Calculated properties

| crystal | symmetry | theory | result |
|---|---|---|---|
| tetragonal BaTe<sub>3</sub> | P-42<sub>1</sub>m | r²SCAN, without spin-orbit coupling, at 300 K | DOS effective mass of electrons m<sub>de</sub> 0.96 m_e; DOS effective mass m<sub>d</sub>* for holes 7.63 m_e |
| monoclinic TiW<sub>2</sub>O<sub>8</sub> | C2/c | r2SCAN | DOS effective mass of electrons m<sub>de</sub> 3.26 m_e; DOS effective mass m<sub>d</sub>* for holes 4.33 m_e; closest approach in energy of the next band to the lowest conduction band in the vicinity of the CBM 0.09 eV; electron effective mass in the lightest direction 1.26 m_e; m*<sub>e</sub> along the heaviest axis 4.54 m_e; splitting between the spin-up and spin-down conduction band minima 0.00 eV |
| theta-Al2O3 | C2/m | r2SCAN | DOS effective mass of electrons m<sub>de</sub> 0.40 m_e; DOS effective mass m<sub>d</sub>* for holes 4.16 m_e; closest approach in energy of the next band to the lowest conduction band in the vicinity of the CBM 2.56 eV; electron effective mass in the lightest direction 0.39 m_e; m*<sub>e</sub> along the heaviest axis 0.41 m_e; splitting between the spin-up and spin-down conduction band minima 0.00 eV |